PET-OMAD-S (machine-learned potential) gives CrB-type CaSi a shear modulus (Hill average) of 41.01 GPa, a Young's modulus (Hill average) of 98.13 GPa, a Poisson's ratio (Hill average) of 0.197, a longitudinal speed of sound in a polycrystal of 6.644 km/s, a transverse speed of sound in a polycrystal of 4.083 km/s and an elastic Debye temperature of 471.7 K.
PET-OMat-S (machine-learned potential) gives ScInN2 (P3m1) a shear modulus (Hill average) of 50.11 GPa, a Young's modulus (Hill average) of 133.0 GPa, an elastic constant C11 of 211.4 GPa, an elastic constant C12 of 105.2 GPa, an elastic constant C13 of 90.93 GPa and an elastic constant C33 of 166.7 GPa.
PET-OMAD-S (machine-learned potential) predicts that antiperovskite CdCNi3 has a shear modulus (Hill average) of 75.40 GPa, a Young's modulus (Hill average) of 200.7 GPa, an elastic constant C11 of 344.0 GPa, an elastic constant C12 of 124.2 GPa, an elastic constant C44 of 58.35 GPa and a Poisson's ratio (Hill average) of 0.331.
WC predicts that wurtzite MgS (P63mc) has a shear modulus (Hill average) of 16.33 GPa, a Young's modulus (Hill average) of 44.60 GPa, an elastic constant C11 of 80.55 GPa, an elastic constant C12 of 48.81 GPa and an elastic constant C13 of 44.04 GPa.
PBE+D3(BJ) predicts that SrCaH4 (P4/mmm) (1 + 1 superlattice) has a shear modulus (Hill average) of 28.86 GPa, a Young's modulus (Hill average) of 70.27 GPa, a Poisson's ratio (Hill average) of 0.218, a longitudinal speed of sound in a polycrystal of 5.645 km/s, a transverse speed of sound in a polycrystal of 3.392 km/s and an elastic Debye temperature of 457.7 K.
PET-OMat-S (machine-learned potential) predicts that Mg3P2 (P-3m1) has a shear modulus (Hill average) of 26.45 GPa, a Young's modulus (Hill average) of 69.43 GPa, an elastic constant C11 of 115.7 GPa, an elastic constant C12 of 51.95 GPa, an elastic constant C13 of 33.00 GPa and an elastic constant C33 of 95.14 GPa.
PET-OMAD-S (machine-learned potential) gives CaMg2Bi2 (P-3m1) a shear modulus (Hill average) of 23.87 GPa, a Young's modulus (Hill average) of 58.47 GPa, an elastic constant C11 of 68.32 GPa, an elastic constant C12 of 22.66 GPa, an elastic constant C13 of 19.00 GPa and an elastic constant C33 of 61.60 GPa.
PBEsol predicts that tetragonal PdO (P42/mmc) has a shear modulus (Hill average) of 35.68 GPa, a Young's modulus (Hill average) of 100.5 GPa, an elastic constant C11 of 240.3 GPa, an elastic constant C12 of 109.8 GPa, an elastic constant C13 of 171.9 GPa and an elastic constant C33 of 347.1 GPa.
PBEsol gives KCdAs (P4/nmm) a shear modulus (Hill average) of 17.30 GPa, a Young's modulus (Hill average) of 43.46 GPa, an elastic constant C11 of 69.56 GPa, an elastic constant C12 of 12.17 GPa and an elastic constant C13 of 16.28 GPa.
PBEsol gives MgTe (F-43m) a shear modulus (Hill average) of 11.67 GPa, a Young's modulus (Hill average) of 31.63 GPa, an elastic constant C11 of 45.70 GPa, an elastic constant C12 of 31.62 GPa and an elastic constant C44 of 16.39 GPa.
SevenNet-0 (machine-learned potential) gives AlGa2N2P (I-4m2) a shear modulus (Hill average) of 43.83 GPa, a Young's modulus (Hill average) of 115.9 GPa, an elastic constant C11 of 179.1 GPa, an elastic constant C12 of 65.98 GPa, an elastic constant C13 of 91.38 GPa and an elastic constant C33 of 128.3 GPa.
PET-OMAD-S (machine-learned potential) gives Ga3Ni2 (P-3m1) a shear modulus (Hill average) of 62.68 GPa, a Young's modulus (Hill average) of 161.8 GPa, an elastic constant C11 of 204.8 GPa, an elastic constant C12 of 91.15 GPa, an elastic constant C13 of 75.12 GPa and an elastic constant C33 of 268.6 GPa.